CaMgSi2O6 (No. 15), point defect v_Mg, in the growth that favours it most; r²SCAN with HSE06 band edges; ΔE_f(q = +1) with the Fermi energy at the VBM: 3.36 eV; ΔE_f(q = -1) with the Fermi energy at the VBM: 5.03 eV; ΔE_f(q = -2) with the Fermi energy at the VBM: 8.12 eV
2H-MoS2 (No. 194), point defect Fe_i, in the growth that favours it most; r²SCAN+rVV10 with HSE06 band edges; ΔE_f(q = +2) with the Fermi energy at the VBM: 0.82 eV; ΔE_f(q = +1) with the Fermi energy at the VBM: 0.93 eV; ΔE_f(q = 0) with the Fermi energy at the VBM: 1.76 eV; ΔE_f(q = -1) with the Fermi energy at the VBM: 3.03 eV; ΔE_f(q = -2) with the Fermi energy at the VBM: 4.41 eV
Cu2InAlSe4 (I-42m), Cu on In's site, in the growth that favours it most; r²SCAN with HSE06 band edges; ΔE_f(q = 0) with the Fermi energy at the VBM: 0.73 eV; ΔE_f(q = -2) with the Fermi energy at the VBM: 2.12 eV
Mg2CdS3 (magnesium cadmium sulfide) (No. 43), point defect N_S, site 16b at 0.0 0.25 0.37, in the growth that favours it most; r²SCAN with HSE06 band edges; ΔE_f(q = +3) with the Fermi energy at the VBM: 1.99 eV; ΔE_f(q = +2) with the Fermi energy at the VBM: 2.06 eV; ΔE_f(q = +1) with the Fermi energy at the VBM: 2.63 eV; ΔE_f(q = 0) with the Fermi energy at the VBM: 3.34 eV; ΔE_f(q = -1) with the Fermi energy at the VBM: 4.41 eV
wolframite InTaO4 (P2/c), Ta on In's site, in the growth that favours it most; r²SCAN with HSE06 band edges; ΔE_f(q = +2) with the Fermi energy at the VBM: -6.98 eV; ΔE_f(q = +1) with the Fermi energy at the VBM: -2.57 eV; ΔE_f(q = 0) with the Fermi energy at the VBM: 2.24 eV; ΔE_f(q = -1) with the Fermi energy at the VBM: 7.76 eV
InGeS3 (P-31m), S vacancy, in the growth that favours it most; r²SCAN+rVV10 with HSE06 band edges; ΔE_f(q = 0) with the Fermi energy at the VBM: 1.00 eV; ΔE_f(q = -1) with the Fermi energy at the VBM: 3.04 eV; ΔE_f(q = -2) with the Fermi energy at the VBM: 5.05 eV
Li2Mg2(SO4)3 (Pbcn), N on O's site, site 8d at 0.18 0.17 0.74, in the growth that favours it most; r²SCAN with HSE06 band edges; ΔE_f(q = +1) with the Fermi energy at the VBM: 2.56 eV; ΔE_f(q = 0) with the Fermi energy at the VBM: 3.53 eV; ΔE_f(q = -1) with the Fermi energy at the VBM: 6.58 eV
MnAlSi (manganese aluminum silicide) (No. 107), point defect In_Si, in the growth that favours it most; r²SCAN with HSE06 band edges; ΔE_f(q = 0) with the Fermi energy at the VBM: 3.35 eV; ΔE_f(q = -1) with the Fermi energy at the VBM: 3.36 eV
scheelite-type YVO4 (No. 88), point defect Y_i, in the growth that favours it most; r²SCAN with HSE06 band edges (remark: further charges may be stable); ΔE_f(q = +3) with the Fermi energy at the VBM: -3.17 eV; ΔE_f(q = +2) with the Fermi energy at the VBM: -1.84 eV; ΔE_f(q = 0) with the Fermi energy at the VBM: 4.14 eV
K4B10O15(OH)4 (C2/c), Si on B's site, site 8f at 0.04 0.34 0.83, in the growth that favours it most; r²SCAN with HSE06 band edges (remark: further charges may be stable); ΔE_f(q = +1) with the Fermi energy at the VBM: -1.87 eV
CdInPSe (No. 160), point defect v_In, in the growth that favours it most; r²SCAN+rVV10 with HSE06 band edges; ΔE_f(q = +3) with the Fermi energy at the VBM: 1.55 eV; ΔE_f(q = +2) with the Fermi energy at the VBM: 2.04 eV; ΔE_f(q = +1) with the Fermi energy at the VBM: 2.11 eV; ΔE_f(q = 0) with the Fermi energy at the VBM: 3.25 eV; ΔE_f(q = -2) with the Fermi energy at the VBM: 5.42 eV; ΔE_f(q = -3) with the Fermi energy at the VBM: 6.68 eV
Y6SeO12 (No. 148), point defect v_Y, in equilibrium with the phases into which the crystal would decompose; r²SCAN with HSE06 band edges; ΔE_f(q = -3) with the Fermi energy at the VBM: 10.31 eV
CaSe2O5 (No. 61), point defect Y_Ca, in the growth that favours it most; r²SCAN with HSE06 band edges; ΔE_f(q = +1) with the Fermi energy at the VBM: -1.85 eV; ΔE_f(q = 0) with the Fermi energy at the VBM: 0.77 eV; ΔE_f(q = -1) with the Fermi energy at the VBM: 4.73 eV; ΔE_f(q = -2) with the Fermi energy at the VBM: 8.44 eV; ΔE_f(q = -3) with the Fermi energy at the VBM: 11.89 eV
Ag2Ga2SeS3 (C2), Ga vacancy, in the growth that favours it most; r²SCAN with HSE06 band edges; ΔE_f(q = +2) with the Fermi energy at the VBM: 1.96 eV; ΔE_f(q = +1) with the Fermi energy at the VBM: 1.89 eV
4H-SiC (P63mc), Mn on C's site, site 2a at 0 0 0.19, in the growth that favours it most; r²SCAN with HSE06 band edges; ΔE_f(q = +3) with the Fermi energy at the VBM: 3.00 eV; ΔE_f(q = +2) with the Fermi energy at the VBM: 2.78 eV; ΔE_f(q = +1) with the Fermi energy at the VBM: 4.12 eV; ΔE_f(q = 0) with the Fermi energy at the VBM: 6.18 eV; ΔE_f(q = -1) with the Fermi energy at the VBM: 8.87 eV
K4BeP2 (potassium beryllium phosphide) (No. 166), point defect Si_P, in the growth that favours it most; r²SCAN+rVV10 with HSE06 band edges; ΔE_f(q = +1) with the Fermi energy at the VBM: 0.84 eV; ΔE_f(q = 0) with the Fermi energy at the VBM: 0.97 eV; ΔE_f(q = -1) with the Fermi energy at the VBM: 2.68 eV
orthorhombic BaAg2GeSe4 (I222, no. 23), Ho-for-Ag substitution, Δμ at the growth limit of lowest defect ΔH_f; r²SCAN+rVV10 with HSE06 band edges (remark: further charges may be stable); ΔE_f(q = +2) with the Fermi energy at the VBM: 2.03 eV; ΔE_f(q = 0) with the Fermi energy at the VBM: 2.86 eV
CdGa4As4S (No. 160), point defect S_As, site 3a at 0 0 0.05, in the growth that favours it most; r²SCAN with HSE06 band edges; ΔE_f(q = +1) with the Fermi energy at the VBM: -0.36 eV; ΔE_f(q = 0) with the Fermi energy at the VBM: 0.87 eV
MgSb2O4 (P42/mbc), Sb on Mg's site, in the growth that favours it most; r²SCAN with HSE06 band edges; ΔE_f(q = +3) with the Fermi energy at the VBM: -3.73 eV; ΔE_f(q = +2) with the Fermi energy at the VBM: -1.65 eV; ΔE_f(q = +1) with the Fermi energy at the VBM: -0.14 eV; ΔE_f(q = 0) with the Fermi energy at the VBM: 3.06 eV; ΔE_f(q = -1) with the Fermi energy at the VBM: 5.57 eV
HoCuS2 (Pnma), Zr on Ho's site, in the growth that favours it most; r²SCAN with HSE06 band edges (remark: further charges may be stable); ΔE_f(q = +1) with the Fermi energy at the VBM: -0.83 eV; ΔE_f(q = 0) with the Fermi energy at the VBM: 0.95 eV; ΔE_f(q = -1) with the Fermi energy at the VBM: 3.59 eV; ΔE_f(q = -2) with the Fermi energy at the VBM: 6.39 eV; ΔE_f(q = -3) with the Fermi energy at the VBM: 9.48 eV
Pb4Zr3TiO12 (P1), Pb on Zr's site, site 1a at 0.64 0.69 0.88, in the growth that favours it most; r²SCAN with HSE06 band edges; ΔE_f(q = -1) with the Fermi energy at the VBM: 3.27 eV; ΔE_f(q = -2) with the Fermi energy at the VBM: 5.13 eV
alpha-rhombohedral B, point defect B_i, in the growth that favours it most; r²SCAN with HSE06 band edges (remark: further charges may be stable); ΔE_f(q = +3) with the Fermi energy at the VBM: 3.48 eV; ΔE_f(q = +2) with the Fermi energy at the VBM: 3.12 eV
PbTi2O6 (lead titanium oxide) (No. 12), point defect Al_Ti, in equilibrium with the phases into which the crystal would decompose; r²SCAN with HSE06 band edges; ΔE_f(q = -1) with the Fermi energy at the VBM: 2.07 eV
SrGa2O4 (strontium gallium oxide) (No. 14), point defect N_O, site 4e at 0.45 0.14 0.47, in the growth that favours it most; r²SCAN with HSE06 band edges; ΔE_f(q = +3) with the Fermi energy at the VBM: -1.54 eV; ΔE_f(q = +2) with the Fermi energy at the VBM: -1.10 eV; ΔE_f(q = 0) with the Fermi energy at the VBM: 2.20 eV; ΔE_f(q = -1) with the Fermi energy at the VBM: 5.18 eV
Ba4Nb2TeO12 (No. 160), point defect N_O, site 9b at 0.17 0.83 0.33, in the growth that favours it most; r²SCAN with HSE06 band edges; ΔE_f(q = +2) with the Fermi energy at the VBM: 2.26 eV; ΔE_f(q = +1) with the Fermi energy at the VBM: 3.31 eV; ΔE_f(q = 0) with the Fermi energy at the VBM: 4.61 eV; ΔE_f(q = -1) with the Fermi energy at the VBM: 6.19 eV
ordered AlAs0.5P0.5 (No. 115), point defect v_As, in the growth that favours it most; r²SCAN with HSE06 band edges (remark: further charges may be stable); ΔE_f(q = +3) with the Fermi energy at the VBM: 1.16 eV; ΔE_f(q = +2) with the Fermi energy at the VBM: 1.43 eV; ΔE_f(q = +1) with the Fermi energy at the VBM: 1.67 eV; ΔE_f(q = 0) with the Fermi energy at the VBM: 2.98 eV; ΔE_f(q = -1) with the Fermi energy at the VBM: 4.40 eV; ΔE_f(q = -2) with the Fermi energy at the VBM: 7.15 eV
cubic Sc2O3, point defect Al_i, in the growth that favours it most; r²SCAN with HSE06 band edges; ΔE_f(q = +3) with the Fermi energy at the VBM: -8.17 eV; ΔE_f(q = 0) with the Fermi energy at the VBM: 5.22 eV; ΔE_f(q = -1) with the Fermi energy at the VBM: 10.29 eV
La6WO12 (lanthanum tungsten oxide) (No. 148), point defect v_La, in the growth that favours it most; r²SCAN with HSE06 band edges; ΔE_f(q = +3) with the Fermi energy at the VBM: 1.35 eV; ΔE_f(q = +2) with the Fermi energy at the VBM: 2.12 eV; ΔE_f(q = +1) with the Fermi energy at the VBM: 3.53 eV; ΔE_f(q = -2) with the Fermi energy at the VBM: 7.41 eV; ΔE_f(q = -3) with the Fermi energy at the VBM: 9.45 eV
CuAu-ordered Ga2SbAs (P-4m2), interstitial Sb, in the growth that favours it most; r²SCAN+rVV10 with HSE06 band edges; ΔE_f(q = +1) with the Fermi energy at the VBM: 3.04 eV
CuScSb2S5 (Cmc21), Sn on Sb's site, site 4a at 0 0.35 0.78, in the growth that favours it most; r²SCAN+rVV10 with HSE06 band edges; ΔE_f(q = +1) with the Fermi energy at the VBM: 1.30 eV; ΔE_f(q = 0) with the Fermi energy at the VBM: 1.05 eV; ΔE_f(q = -1) with the Fermi energy at the VBM: 1.07 eV
defect chalcopyrite ZnGa2S4 (I-4), interstitial S, in the growth that favours it most; r²SCAN with HSE06 band edges; ΔE_f(q = -1) with the Fermi energy at the VBM: 6.02 eV; ΔE_f(q = -2) with the Fermi energy at the VBM: 8.76 eV
In2Se2S (C2/m), S on Se's site, site 4i at 0.1 0 0.81, in the growth that favours it most; r²SCAN+rVV10 with HSE06 band edges (remark: The perfect crystal gains by a distortion that a defect or a carrier set off in another calculation, so it is probably unstable at 0 K, and these numbers are for the undistorted form); ΔE_f(q = +2) with the Fermi energy at the VBM: 0.69 eV; ΔE_f(q = +1) with the Fermi energy at the VBM: 0.04 eV; ΔE_f(q = 0) with the Fermi energy at the VBM: 0.07 eV